Calculated properties

compound; symmetry; system; functional; remark; result
Sr2Ag3Zn4Ga; P-4m2; -; DFT (r2SCAN); -; "CIELAB lightness L* 91; CIE 1976 a* coordinate -3; CIELAB b* 4; CIELAB chroma C* 5"
C3H12AlN; R3m; -; HSE06+D3(BJ); -; calculated band-gap energy 6.68 eV
MgPt5As; P4/mmm; -; PBEsol + spin-orbit coupling; -; "plasma frequency along the a axis 3.8 eV; ħω_p,c 3.6 eV"
NbW4Mo; C2/m; -; DFT (r2SCAN); -; calculated band-gap energy 0.00 eV
PoS2; R-3m; -; DFT (r2SCAN); -; ε_∞ (r2SCAN) 11.38
AlB2P3; P3m1; P = 4 GPa; DFT (PBEsol); -; V/N 13.7 Å3/atom
a-GeAsTeSe (atomic ratio Ge:As:Te:Se = 34:30:22:14); -; -; r²SCAN+rVV10; a learned potential made the glass; "mean Born effective charge (BEC) on arsenic atoms -0.18 e; mean Born effective charge (BEC) on germanium atoms 1.88 e; mean Born effective charge (BEC) on selenium atoms -2.09 e; mean Born effective charge (BEC) on tellurium atoms -1.34 e"
Tl2InNpI6; R3; -; r²SCAN+U; -; "electron occupation of the 6s subshell per thallium atom 2.0; Tl 6s-band center vs. VBM (occupied states) -4.59 eV; electron occupation of the 6p subshell per thallium atom 0.9; electron occupation of the 5s subshell per indium atom 1.9; In 5s-band center vs. VBM (occupied states) -2.94 eV; electron occupation of the 5p subshell per indium atom 0.9"
Hf2ZrTaN4; P2/m; -; DFT (r2SCAN); -; Fermi-level density of states 0.34 per eV per atom
iron(III) metaphosphate; P2_12_12_1; -; r²SCAN+U; -; "V_zz(Fe) 2.46 ×10²¹ V/m²; EFG asymmetry parameter η at the Fe site 0.65"
ScOCl; Pmmn; interstitial Sc, in the growth that favours it most; r²SCAN+rVV10 with HSE06 band edges; further charges may be stable; formation energy for E_F in the middle of the band gap -1.83 eV
Ag2Ga2Se3S; C2; antisite gallium on the silver sublattice; hybrid DFT (HSE06); further charges may be stable; "ε(2+/0) − E_v 1.18 eV; E_c − ε(2+/0) 0.46 eV"
Rh2NiInB; P4/mmm; -; hybrid DFT (HSE06); -; V/N 13.0 Å3/atom
CrZrTaO6; P4_2nm; -; r²SCAN+U; -; bulk modulus B_0 225 GPa
Ba10(PO4)6S; P-3; (01-11) surface, ending in O over Ba, O, O, PO, Ba, O, Ba, O, P and BaO3, from the bulk band edges; hybrid DFT (HSE06); -; surface IP 4.63 eV
CoRuAu2; I-4m2; -; DFT (PBEsol); -; "density of states within about 0.2 eV of the Fermi energy 1.029 states/eV per atom; mean magnitude of the group velocity on the Fermi surface 2.680 10⁵ m/s; spin polarization around the Fermi energy -31.58 %; largest on-site spin moment 1.851 μ_B"
Sc5CoNi2In2; P4/mbm; -; DFT (r2SCAN); -; "mean atoms-in-molecules (AIM) basin volume for Sc 12.1 Å^3; mean atoms-in-molecules (AIM) basin volume for Co 26.2 Å^3; mean atoms-in-molecules (AIM) basin volume for Ni 21.1 Å^3; mean atoms-in-molecules (AIM) basin volume for In 29.0 Å^3"
Gd3Au3Bi4; I-43d; T = 300 K; r²SCAN+rVV10; -; "median mean free path Λ of thermal energy carriers 49 nm; median speed of heat-carrying phonons 1.6 km s⁻¹; κ-weighted median phonon relaxation time 31 ps"
Sr2HfPd3Sb4; P-4m2; -; DFT (r2SCAN); -; DOS at E_F with SOC 0.38 per eV per atom
wollastonite-2M (calcium metasilicate); -; vacant oxygen site, atomic position 4e: 0.24, 0.63, 0.01; r²SCAN with HSE06 band edges; -; "ε(2+/0) − E_v 3.44 eV; E_c − ε(2+/0) 3.27 eV; ε(0/-) − E_v 6.50 eV; E_c − ε(0/-) 0.21 eV"
CuMgCoF6; C2/c; -; r²SCAN+U; -; "mean on-site force constant Φ_ii of Cu 192 N/m; mean on-site force constant Φ_ii of Mg 198 N/m; mean on-site force constant Φ_ii of Co 225 N/m; mean on-site force constant Φ_ii of F 117 N/m"
copper sulfate; Pnma; -; PBE+D3; in its own antiferromagnetic order; magnetic moment per atom 0.00 μB/atom
magnesium orthotellurate; R-3; electrons; HSE06 + spin-orbit coupling; -; "peak τ-scaled power factor σS²/τ at 300 K 2.7 ×10¹⁰ W/(m K² s); peak τ-scaled power factor σS²/τ at 600 K 7.4 ×10¹⁰ W/(m K² s); peak τ-scaled power factor σS²/τ at 900 K 13 ×10¹⁰ W/(m K² s)"
LiTi2Co2Rh4Sn3; P-3m1; double counting: fixed, bands: pbesol, kelvin: 300; PBEsol+DMFT at 300 K with a fixed double counting; -; percentage of magnetic-ion-derived states at the poorer edge of the DMFT gap E_g, reported as 0 if E_g is zero or set by a wide band 0.00 %